monoclinic In2Te2Se (#9)
functional: r2SCAN+rVV10
remark: with most of the surface rearranged
area fraction of the dominant facet family in the Wulff shape: 20 %

rhombohedral Fe4Hf3Sc (#166)
functional: r²SCAN
principal EFG component V_zz at the Sc site: 0.17 ×10²¹ V/m²
EFG asymmetry parameter η at the Sc site: 0.00
modulus of the scandium nuclear quadrupole coupling e²Qq/h: 0.878 MHz
position of the highest-frequency peak in the scandium NQR spectrum: 0.188 MHz

tetragonal Ni4MgP3 (#123)
functional: r²SCAN
real permittivity ε′ at 633 nm: -2.0
imaginary permittivity ε″ at 633 nm: 9.2

orthorhombic MgCaGe (#62), Vac(Ca), growth conditions most conducive to defect formation
functional: r2SCAN with HSE06 band edges
defect formation energy at the valence band maximum (q = 0): 1.14 eV
defect formation energy at the valence band maximum (q = -1): 1.14 eV
defect formation energy at the valence band maximum (q = -2): 1.17 eV

trigonal V3K3O8 (#164)
functional: r2SCAN+U
computed VBM–CBM gap: 1.42 eV

vertical Mo0.25W0.75Se2/HfS2 heterostructure of monolayers
functional: r2SCAN+rVV10 with HSE06 band edges
remark: this method failed a lab check: barrier for holes
VBO (bottom layer relative to the top layer): -1.493 eV

wurtzite cadmium selenide (#186), -1% equibiaxial strain in (10-10)
functional: mBEEF
strain energy per atom: 1.866 meV per atom
mean in-plane stress σ_∥ (positive = tensile): -0.766 GPa

orthorhombic Rh3Ca2P3 (#59)
functional: r²SCAN
elastic constant C44: 75.8 GPa
elastic constant C55: 59.5 GPa
elastic constant C66: 89.4 GPa

orthorhombic In5Co2La (#71)
functional: r²SCAN
N(E_F): 0.47 per eV per atom

monoclinic Ti2Se3 (#15)
functional: HSE06
magnitude of the largest Ti magnetic moment within atomic spheres: 0.80 Bohr magnetons

Ba2Au2AsP (P-6m2)
functional: r2SCAN+rVV10
barium 5d density of states at the Fermi energy per eV per barium atom: 0.095
gold 5d density of states at the Fermi energy per eV per gold atom: 0.013
arsenic 4s density of states at the Fermi energy per eV per arsenic atom: 0.001
arsenic 4p density of states at the Fermi energy per eV per arsenic atom: 0.060
phosphorus 3p density of states at the Fermi energy per eV per phosphorus atom: 0.026

tetragonal Ru3V2 (#139)
functional: r²SCAN
bulk elastic modulus: 260 GPa